Simulation summary

Gd3Nb4O3 in Cm | r2SCAN (remark: the magnetic order is undecided) | magnetic moment per atom 0.62 μ_B/atom
RbKCuF4 (rubidium potassium copper fluoride) in Cmcm, orthorhombic | r2SCAN | magnetic moment per atom 0.14 μ_B/atom
Zr-Cu-Sn compound ZrCuSn in Pnma, orthorhombic | r2SCAN | DOS at the Fermi level 0.38 per eV per atom
Ni-Pt-Cu compound Ni2PtCu in Cmmm, orthorhombic | r2SCAN | volume 12.1 Å3/atom
beta-Si3N4 in P6_3/m, hexagonal, Hf at the Si position | HSE06 | net magnetic moment of the defect with charge 0 0 μ_B | net magnetic moment of the defect with charge -1 1 μ_B
SrMnWO6 (strontium manganese tungsten oxide) in P312, trigonal | r2SCAN+U (remark: the magnetic order is undecided) | magnetic moment per atom 0.33 μ_B/atom
C2/m Lu2Si2O7(110) on F-43m ZnS(110) | r2SCAN+rVV10 with HSE06 band edges | hole barrier from Lu2Si2O7 into ZnS -2.19 eV | electron barrier from ZnS into Lu2Si2O7 1.14 eV
Mg17PdAl11 in Cm | r2SCAN | Bader volume averaged over Mg sites 8.0 Å3 | Bader volume averaged over Pd sites 43.0 Å3 | Bader volume averaged over Al sites 34.8 Å3
Sc-Sn compound ScSn2 in Cmmm, orthorhombic | r2SCAN | volume-normalized absorption cross section of a small nanosphere in water (400–700 nm) 12 μm²/μm³ | volume-normalized absorption cross section of a small nanosphere in water (700–1350 nm) 4.5 μm²/μm³
Ba2PdHfO6 (barium palladium hafnium oxide) in Fm-3m, cubic | r2SCAN + SOC (remark: The undoped crystal's own electrons and holes change the coefficient by 10 μV/K or more up to 10¹⁸ per cm³ at 900 K, and the second set's often at heavier doping and lower temperature too. Those values hang on the gap, and on giving electrons and holes the same relaxation time. r2SCAN usually makes a gap too narrow. HSE06 gives these bands a gap of 2.85 eV) | relaxation-time-normalized electrical conductivity of the undoped crystal at 900 K 0.0059 ×10¹⁸ per Ω m s
SrN2 (strontium nitride) in C2/c, monoclinic | r2SCAN | Bader volume averaged over Sr sites 17.1 Å3 | Bader volume averaged over N sites 14.6 Å3
LiTi4Ta14Re16Bi4 in P4/mmm, tetragonal, (001) surface | r2SCAN | specific surface energy 0.21 J/m²